HSE06 run on VO2 (Cmcm) finished: HSE06-calculated average altermagnetic (AM) splitting of opposite-spin bands = 0.011 eV
a study of an altermagnet's splitting in HSE06 (with r2SCAN+U's k-mesh correction) run on Cu3Be2O5 (P42/mmc) (remark: from a coarse k-mesh) finished: HSE06-calculated average altermagnetic (AM) splitting of opposite-spin bands = 0.334 eV
a study of an altermagnet's splitting in HSE06 (with r2SCAN+U's k-mesh correction) run on V3O4 (I41md) (remark: from a coarse k-mesh) finished: HSE06-calculated average altermagnetic (AM) splitting of opposite-spin bands = 0.083 eV
a test of r2SCAN+U's magnetic order (no splitting calculated) run on Ni2Te3O8 (C2/c) finished: HSE06-calculated average altermagnetic (AM) splitting of opposite-spin bands = 0.000 eV
HSE06 run on Mn2TiO6 (Pmn21) finished: HSE06-calculated average altermagnetic (AM) splitting of opposite-spin bands = 0.012 eV